Formula  Symmetry  System  Theory  Result
Pt3ZrO  No. 221  using the Ti3ZrO cell parameters  r²SCAN  ⟨dNN⟩ 2.298 angstrom; average distance from the Pt site to its 2 nearest neighbors 2.122 angstrom
LaY5As6  C2/m  (010) surface, 12.3 Å film  r²SCAN  ⟨dNN⟩ 2.854 angstrom; height difference between the highest and lowest nuclei in the film 10.58 angstrom; shortest interatomic distance 2.790 angstrom
TlInCl6  No. 5  -3.6% biaxial strain parallel to (001), zero out-of-plane strain  HSE06+D3  ⟨dNN⟩ 2.522 angstrom; shortest Cl nearest-neighbour distance 2.513 angstrom; longest Cl bond length in the first coordination shell 2.579 angstrom
FeSbP  No. 31  using the RuSbP cell parameters  r²SCAN  ⟨dNN⟩ 2.421 angstrom; average distance from the Fe site to its 6 nearest neighbors 2.503 angstrom
BaRh2As2  No. 139  using the BaRh2P2 cell parameters  r²SCAN  ⟨dNN⟩ 2.595 angstrom; average distance from the As site to its 4 nearest neighbors 2.415 angstrom
Ca2Pd2Cu  -  (100)-oriented slab, thickness t ≈ 7 Å (ordered-cell indices), Sr substitution at the outermost Ca sites  PBEsol  ⟨dNN⟩ 2.650 angstrom; thickness between the outermost atoms 6.814 angstrom; first-neighbor distance from a substitutional site to the film's host atoms 2.960 angstrom
Ti2WAl(110) surface  No. 225  thickness t = 6.7 Å  r²SCAN  ⟨dNN⟩ 2.681 angstrom; height difference between the highest and lowest nuclei in the film 4.487 angstrom; shortest interatomic distance 2.615 angstrom
Y2IrSi2(010) surface  No. 12  thickness t = 8.3 Å  r²SCAN  ⟨dNN⟩ 2.578 angstrom; height difference between the highest and lowest nuclei in the film 6.706 angstrom; shortest interatomic distance 2.284 angstrom
MoRu4Co  P-6m2  (11-20) surface, 5.4 Å film  r²SCAN  ⟨dNN⟩ 2.507 angstrom; height difference between the highest and lowest nuclei in the film 4.059 angstrom; shortest interatomic distance 2.406 angstrom
ZrSi3C4  No. 38  using the TiSi3C4 cell parameters  r²SCAN  ⟨dNN⟩ 1.880 angstrom; average distance from the Zr site to its 4 nearest neighbors 2.068 angstrom
Zr2SSe2Te  No. 6  ε = +2.4% along [001], all other strain components zero  r2SCAN+D3(BJ)  ⟨dNN⟩ 2.670 angstrom; shortest Se nearest-neighbour distance 2.675 angstrom; longest Se bond length in the first coordination shell 2.714 angstrom
Mg2YAu2(100) surface  No. 139  thickness t = 6.1 Å  r²SCAN  ⟨dNN⟩ 2.758 angstrom; height difference between the highest and lowest nuclei in the film 4.493 angstrom; shortest interatomic distance 2.632 angstrom
Pb2SnSiAs4  No. 82  using the Pb2SnSiP4 cell parameters  r²SCAN  ⟨dNN⟩ 2.478 angstrom; average distance from the As site to its 2 nearest neighbors 2.428 angstrom
quaternary Heusler MnRhCoSn(110) surface  -  thickness t = 6.4 Å  PBEsol  ⟨dNN⟩ 2.522 angstrom; height difference between the highest and lowest nuclei in the film 4.734 angstrom; shortest interatomic distance 2.401 angstrom
La6GaSb2  P-62m  (10-10) surface, 14.7 Å film  r²SCAN  ⟨dNN⟩ 3.191 angstrom; height difference between the highest and lowest nuclei in the film 13.08 angstrom; shortest interatomic distance 3.052 angstrom
Ag5BiTe6(010) surface  No. 12  thickness t = 6.2 Å  r²SCAN  ⟨dNN⟩ 2.827 angstrom; height difference between the highest and lowest nuclei in the film 4.192 angstrom; shortest interatomic distance 2.801 angstrom